Crystal; Space group; Method; Result
CaMg14Bi; Amm2, orthorhombic; DFT (r2SCAN); calculated band-gap energy (incl. SOC) 0.00 eV
MnInAlS4; Imma, orthorhombic; DFT (r2SCAN); "highest spin moment in any atom-centred sphere 4.34 Bohr magnetons; E(best non-AM order) − E(best AM order) -8.6 meV per magnetic atom"
SrTiIr; P4/nmm, tetragonal; DFT (r2SCAN); "shear modulus G 10.8 GPa; Young's modulus of elasticity 29.0 GPa; transverse contraction ratio 0.34; mass per unit volume 7.02 g/cm3; hydrostatic bulk modulus 15.6 GPa; universal elastic anisotropy index 13"
SrCo5As3; Cmcm, orthorhombic; DFT (r2SCAN); "mean Sr Bader volume 17.6 Å^3; mean Co Bader volume 12.3 Å^3; mean As Bader volume 18.7 Å^3"